{"formula": "B2 MgAg", "sg": "Pm-3m", "case": "at 5 GPa", "experimental value": "MgAg (B2, Pm-3m) at ambient pressure: C11 84 GPa (single crystal, 298 K); MgAg (beta', Pm-3m) at ambient pressure: C12 59.3 GPa (single crystal, 77 K)", "xc": "DFT (PBEsol)", "density of states within about 0.2 eV of the Fermi energy [states/eV per atom]": 0.266, "mean carrier speed at the Fermi energy [10⁵ m/s]": 12.83, "Voigt–Reuss–Hill shear modulus [GPa]": 38.01, "aggregate Young's modulus Y (VRH) [GPa]": 100.7, "elastic modulus C11 [GPa]": 116.5, "elastic modulus C12 [GPa]": 84.78}
{"formula": "orthorhombic MgMnB4", "sg": "Cmmm, #65", "xc": "DFT (r2SCAN)", "density [g/cm3]": 3.90, "E_coh per atom [eV per atom]": 5.24, "DOS at the Fermi level [per eV per atom]": 0.09}
{"formula": "L12 Ag3Au", "sg": "Pm-3m", "xc": "SCAN", "density of states within about 0.4 eV of the Fermi energy [states/eV per atom]": 0.256}
{"formula": "cubic MgCoCr4O8", "sg": "F-43m, #216", "xc": "r²SCAN+U", "formation energy per atom [eV per atom]": -2.38}
{"formula": "monoclinic RbBrClF", "sg": "Cm, #8", "xc": "hybrid DFT (HSE06)", "calculated minimum direct band gap [eV]": 4.36}
{"formula": "cubic BaRhIn3", "sg": "Pm-3m, #221", "case": "(210)-oriented surface", "xc": "DFT (r2SCAN)", "γ_surf [J/m2]": 0.83}
{"formula": "BaMoP2O8", "sg": "C2/m", "xc": "HSEsol", "magnetic moment [μ_B/atom]": 0.17}
{"formula": "AlSb (aluminum antimonide)", "case": "(110) slab, ca. 13 Å thick, outermost antimony exchanged for nitrogen", "xc": "DFT (PBE)", "calculated E_gap [eV]": 0.00}
{"formula": "tetragonal Li2PtH4", "sg": "P4/mmm, #123", "xc": "DFT (r2SCAN)", "density [g/cm3]": 5.44, "energy above the lowest-energy combination of other phases [meV/atom]": -19, "E_coh per atom [eV per atom]": 3.08, "DOS at the Fermi level [per eV per atom]": 0.05}
{"formula": "KLiCd3O4", "sg": "Cm", "xc": "hybrid DFT (HSE06)", "calculated E_gap [eV]": 2.05}
{"formula": "orthorhombic Ir4Cd2B3", "sg": "Imm2, #44", "xc": "r²SCAN+rVV10", "density [g/cm3]": 14.56, "energy above the lowest-energy combination of other phases [meV/atom]": 21, "E_coh per atom [eV per atom]": 5.99, "DOS at the Fermi level [per eV per atom]": 0.25}
{"formula": "Pb3Sn(CO3)4", "sg": "R3m", "xc": "DFT (r2SCAN)", "formation energy per atom [eV per atom]": -1.44}
{"formula": "orthorhombic ScTeCl", "sg": "Pmmn, #59", "xc": "DFT (PBE)", "density [g/cm3]": 3.56, "energy above the lowest-energy combination of other phases [meV/atom]": 29, "E_coh per atom [eV per atom]": 4.28}
{"formula": "tetragonal NbRuRhAl", "sg": "P4mm, #99", "xc": "DFT (PBEsol)", "B0 [GPa]": 228}
{"formula": "SrCoTeO6", "sg": "P312", "xc": "r²SCAN+U", "density [g/cm3]": 5.15, "energy above the lowest-energy combination of other phases [meV/atom]": 1}
{"formula": "LuAsO4", "sg": "I41/amd", "xc": "DFT (PBEsol)", "remark": "doubtful", "mh* (harmonic average over directions) [m₀]": 3.509}